First-principles data

DFT-r2SCAN predicts that orthorhombic As3 La1 Zn3 [Pnma, no. 62] (300 K) has a lattice thermal conductivity (a) of 1.2 W/(m K), a lattice thermal conductivity (b) of 2.8 W/(m K) and a lattice thermal conductivity (c) of 1.6 W/(m K).